First-principles data

## orthorhombic Li₂NiF₄ (space group Pbam, No. 55)
harmonic phonons (r2SCAN+U, with PBE+U's Born charges) results
S_vib (298 K, r2SCAN+U): 144.9 J/(mol K)
lowest phonon frequency at cell-doubling wave vectors (r2SCAN+U, negative if imaginary): 45 1/cm
ratio of upper to lower edge of the lowest phonon band gap (r2SCAN+U, 1 if no gap): 1
highest Γ-point phonon frequency without LO-TO splitting (r2SCAN+U): 584 1/cm
r2SCAN+U most negative phonon frequency (0 if no imaginary modes): 0 1/cm
lowest optical phonon frequency at Γ from r2SCAN+U (negative if imaginary): 56 1/cm

## triclinic Li₆NiCo₂O₆F₃ (space group P1̄, No. 2)
harmonic phonons (r2SCAN+U, with PBEsol+U's Born charges) results
S_vib (298 K, r2SCAN+U): 265 J/(mol K)
lowest phonon frequency at cell-doubling wave vectors (r2SCAN+U, negative if imaginary): 66 1/cm
ratio of upper to lower edge of the lowest phonon band gap (r2SCAN+U, 1 if no gap): 1
highest Γ-point phonon frequency without LO-TO splitting (r2SCAN+U): 661 1/cm
r2SCAN+U most negative phonon frequency (0 if no imaginary modes): 0 1/cm
lowest optical phonon frequency at Γ from r2SCAN+U (negative if imaginary): 140 1/cm

## Li2CrO3 (space group C2/c)
harmonic phonons (r2SCAN+U, with PBEsol+U's Born charges) results
S_vib (298 K, r2SCAN+U): 87.0 J/(mol K)
lowest phonon frequency at cell-doubling wave vectors (r2SCAN+U, negative if imaginary): 90 1/cm
ratio of upper to lower edge of the lowest phonon band gap (r2SCAN+U, 1 if no gap): 1.09
highest Γ-point phonon frequency without LO-TO splitting (r2SCAN+U): 808 1/cm
r2SCAN+U most negative phonon frequency (0 if no imaginary modes): 0 1/cm
lowest optical phonon frequency at Γ from r2SCAN+U (negative if imaginary): 188 1/cm

## monoclinic Li₇Cr₂O₆F₃ (space group C2/m, No. 12)
harmonic phonons (r2SCAN+U, with PBEsol+U's Born charges) results
S_vib (298 K, r2SCAN+U): 275 J/(mol K)
lowest phonon frequency at cell-doubling wave vectors (r2SCAN+U, negative if imaginary): 43 1/cm
ratio of upper to lower edge of the lowest phonon band gap (r2SCAN+U, 1 if no gap): 1
highest Γ-point phonon frequency without LO-TO splitting (r2SCAN+U): 735 1/cm
r2SCAN+U most negative phonon frequency (0 if no imaginary modes): 0 1/cm
lowest optical phonon frequency at Γ from r2SCAN+U (negative if imaginary): 81 1/cm